First-principles data

RuRh₃ (Pm3̄m) | GGA-PBE | conventional cell volume (4 atoms) 56.50 Å³
cubic Ca₃PCl₃ | r2SCAN meta-GGA | conventional cell volume (Z = 1) 184.0 Å³
bcc tin | r2SCAN meta-GGA | conventional cell volume 53.56 Å³ | number of atoms in the cell 2
Cs₂MgGeTe₄ (Fddd) | r2SCAN+rVV10 | conventional cell volume 2682 Å³ | number of atoms in the cell 64 | volume per atom 41.91 Å³
CdGaSbTe (R3m) | B3PW91 | conventional cell volume (hexagonal axes, Z = 3) 385.5 Å³ | volume per atom 32.13 Å³
Ba₄LiZn₃Ge₄ (I4̄2m) | PET-OMat-S (machine-learned potential) | conventional cell volume 657.6 Å³ | number of formula units Z 2
Pb₂Sn₂MgSe₅ (R3m) | r2SCAN meta-GGA | conventional cell volume (hexagonal axes, Z = 3) 806.1 Å³
Pb2CGe (P3m1) | GGA-PBE | conventional cell volume 207.6 Å³ | number of formula units Z 2
ordered GaAs₀.₅Sb₀.₅ (R3m) | PET-MAD-S 1.6 (machine-learned potential) | conventional cell volume (hexagonal axes) 619.9 Å³ | number of atoms in the cell 24
VNbCN (Pm) | MACE-MPA-0 (machine-learned potential) | conventional cell volume 82.21 Å³ | number of atoms in the cell 8
Zr₂AlIn (Pmmm) | r2SCAN meta-GGA | conventional cell volume 82.46 Å³ | number of formula units Z 1
Nb₂IrNiSi₂ (R3̄m) | GGA-PBEsol | conventional cell volume (hexagonal axes) 293.3 Å³ | number of formula units Z 3
Pr4ZnSi3 (Pmm2) | r2SCAN meta-GGA | conventional cell volume 202.6 Å³ | number of formula units Z 1
LiO3 (Fdd2) | r2SCAN meta-GGA | conventional cell volume (32 atoms) 333.1 Å³
LaAg2Pb2 (I4/mmm) | GGA-PBEsol | conventional cell volume (Z = 2) 255.7 Å³
CaLaCoCu (C2) | vdW-DF3-opt2 | conventional cell volume (Z = 2) 175.3 Å³
orthorhombic perovskite sodium antimonate | r2SCAN meta-GGA | conventional cell volume (20 atoms) 226.0 Å³
Cs₂LiScAs₂ (Ibam) | r2SCAN+rVV10 | conventional cell volume 738.7 Å³ | number of formula units Z 4 | volume per atom 30.78 Å³
zinc hexafluorostannate (ZnSnF₆) (P3̄1c) | r2SCAN meta-GGA | conventional cell volume (Z = 2) 206.7 Å³
TaNi₁₂Sn₃ (P4/mmm) | r2SCAN meta-GGA | conventional cell volume 198.4 Å³ | number of formula units Z 1
CsCl-type YCu | r2SCAN meta-GGA | conventional cell volume (Z = 1) 41.52 Å³ | volume per atom 20.76 Å³
ordered GaP₀.₈As₀.₂ (Imm2) | PET-OMat-S+D3(BJ) (machine-learned potential) | conventional cell volume 413.7 Å³ | number of atoms in the cell 20 | volume per atom 20.69 Å³
Hf₃Mo₉N₁₆ (P2/m) | r2SCAN meta-GGA | conventional cell volume (Z = 1) 311.6 Å³
ScNiGa₅ (P4/mmm) | r2SCAN meta-GGA | conventional cell volume (7 atoms) 111.5 Å³
Ti3GaC (Pm-3m) | GGA-PBEsol | conventional cell volume (5 atoms) 69.86 Å³ | volume per atom 13.97 Å³
TaIrCoNi (I4̄m2) | HSE06 hybrid DFT | conventional cell volume (8 atoms) 108.0 Å³
CaCu5-type LaNi5 (P6/mmm) | r2SCAN meta-GGA | conventional cell volume (6 atoms) 83.76 Å³ | volume per atom 13.96 Å³
Co₂RhNi₃Cd₆ (Immm) | r2SCAN meta-GGA | conventional cell volume (Z = 2) 367.6 Å³
Sc5RhAu4 (P4/mmm) | SevenNet-l3i5 (machine-learned potential) | conventional cell volume 193.2 Å³ | number of formula units Z 1
ordered MgTe₀.₅Se₀.₅ (P4/mmm) | r2SCAN meta-GGA | conventional cell volume (4 atoms) 94.13 Å³
SrCe2Cu4Ge4 (Immm) | r2SCAN+rVV10 | conventional cell volume (22 atoms) 415.6 Å³
La₅PTe₄ (I4/mmm) | r2SCAN+rVV10 | conventional cell volume (Z = 2) 649.8 Å³ | volume per atom 32.49 Å³